Simulation summary

Calculations on Sc2ON (I41/amd) with r2SCAN meta-GGA yield a volume of the conventional unit cell (16 atoms) of 178.4 Å³.
With r2SCAN meta-GGA, we obtain for Sc3Ni2GaAl3 (P-6) a volume of the conventional unit cell of 147.2 Å³ and a number of atoms in the cell of 9.
With DFT (PBEsol), we obtain for Cs2Ag2HfSe2S2 (C2) a volume of the conventional unit cell of 525.3 Å³ and a number of atoms in the cell of 18.
With DFT-LDA, we obtain for InGaN2 (Pmn21) a volume of the conventional unit cell of 104.7 Å³ and a number of formula units Z of 2.
With HSE06 hybrid DFT, we obtain for Mg3BeN2O (P4/mmm) a volume of the conventional unit cell (7 atoms) of 71.32 Å³.
Calculations on MgMn2F6 (C2/m) with DFT (PBE) yield a volume of the conventional unit cell (36 atoms) of 461.5 Å³ and a volume per atom of 12.82 Å³.
With DFT (PBE), we obtain for CaCoTlIn3 (Pmma) a volume of the conventional unit cell (12 atoms) of 281.4 Å³.
Calculations on Sc2RePt3Si4 (P-4m2) with DFT-LDA yield a volume of the conventional unit cell (Z = 1) of 159.4 Å³ and a volume per atom of 15.94 Å³.